Computed values

| crystal | symmetry | system | method | result |
|---|---|---|---|---|
| SrSn4Te5 | I4/m | temperature: 600 | self-consistent phonons (a learned potential corrected by r²SCAN+rVV10, on DFT's structure as the potential relaxed it when warm) | SCPH phonon free energy at 600 K using a machine-learned potential corrected to r2SCAN -264.6 meV/atom; vibrational entropy at 600 K from SCPH with an r2SCAN-corrected machine-learning potential 674 J/(mol K) |
| rhombohedral AgPb3SbTe5 | R3m | temperature: 600 | self-consistent phonons (a learned potential corrected by r²SCAN+rVV10, on DFT's structure as the potential relaxed it when warm) | SCPH phonon free energy at 600 K using a machine-learned potential corrected to r2SCAN -280.3 meV/atom; vibrational entropy at 600 K from SCPH with an r2SCAN-corrected machine-learning potential 700 J/(mol K); lowest temperature of dynamical stability from SCPH with an r2SCAN-corrected MLIP 0.0 K |